DFT results

Formula & Space group & System & Functional & Remark & Result \\
\hline
cubic perovskite SrSiO$_3$ & - & Er at the Sr position ($\mathrm{Er_{Sr}}$), x_Er = 25% & DFT-PBEsol & doubtful & net spin magnetization integrated over the cell 2.386 Bohr magnetons; maximum site-projected spin moment 2.344 Bohr magnetons \\
Si & Ia-3 & Ga substituting for Si, 1 in 64 & DFT-r2SCAN & doubtful & net spin magnetization integrated over the cell 0.465 Bohr magnetons; maximum site-projected spin moment 0.055 Bohr magnetons \\
Cs2PtCl4 & P4/mmm & Cu substituting for Pt, 1 in 4 & DFT-PBEsol & - & net spin magnetization integrated over the cell 1 Bohr magnetons; maximum site-projected spin moment 0.485 Bohr magnetons \\
MgZn$_7$SSe$_7$ & Cm & Cu at the Zn position ($\mathrm{Cu_{Zn}}$) (site 5 of 5), x_Cu = 14.3% & DFT (LDA) & doubtful & net spin magnetization integrated over the cell 0.296 Bohr magnetons; maximum site-projected spin moment 0.084 Bohr magnetons \\
Ni3Au & I4/mmm & - & DFT-PBEsol & - & net spin magnetization integrated over the cell 8.196 Bohr magnetons; maximum site-projected spin moment 0.551 Bohr magnetons \\
chalcopyrite CuGaS$_2$ & - & Ge at the S position ($\mathrm{Ge_{S}}$), 1 of 16 replaced & DD-RSH-CAM & doubtful & net spin magnetization integrated over the cell 0.500 Bohr magnetons; maximum site-projected spin moment 0.115 Bohr magnetons \\
8H-ZnS & P63mc & Ru substituting for Zn (site 2 of 4), 1 in 24 & DFT-PBEsol & - & net spin magnetization integrated over the cell 2 Bohr magnetons; maximum site-projected spin moment 1.083 Bohr magnetons \\
Ga$_2$GeO$_5$ & Pnnm & Nb at the Ge position ($\mathrm{Nb_{Ge}}$), 1 of 4 replaced & r²SCAN+rVV10 & - & net spin magnetization integrated over the cell 0.944 Bohr magnetons \\